DFT results

crystal, symmetry, system, functional, remark, result
Mg₂FeCo₃, R3̄m, -, TASK, -, density of electronic states g(E) within roughly 0.4 eV on either side of the Fermi level 0.665 states/eV per atom; spin polarization near the Fermi level -55.40 %; largest local spin magnetic moment μ_spin 2.878 Bohr magnetons
K₂Na₄Be₂O₅, P4₂/mnm, "native O interstitial, growth conditions most conducive to defect formation", r2SCAN with HSE06 band edges, further charges may be stable, E_form (EF at midgap) 1.30 eV
VRu₂Si, Fm3̄m, external pressure of 7.5 GPa, r2SCAN-L, not the ground state, magnetization M 0.2 μB/atom
amorphous Si69Mg31 oxynitride with 50% N, -, -, r2SCAN+rVV10, a learned potential made the glass; this method failed its lab check; its conductivities tend to be low, AF thermal conductivity at 600 K 1.44 W/mK
HfTa₅Mo₄(101) slab, P4/mmm, 12.6 Å slab, HSE06, -, density of electronic states g(E) within roughly 0.2 eV on either side of the Fermi level 0.727 states/eV per atom
BaMg₃O₄, Cmmm, -, rigid-ion Morse (force field), -, minimum optical phonon frequency ω_min at the Γ point (imaginary modes negative) -158.4 1/cm
CuSeF, C2/m, -, HSE06, -, magnitude of the largest Cu magnetic moment within atomic spheres 0.44 Bohr magnetons; magnitude of the largest Se magnetic moment within atomic spheres 0.22 Bohr magnetons
NbRhPt₄, C2/m, -, r2SCAN, -, Nb 4d PDOS at EF (states/eV/Nb atom) 0.67; Rh 4d PDOS at EF (states/eV/Rh atom) 1.61; Pt 5d PDOS at EF (states/eV/Pt atom) 0.60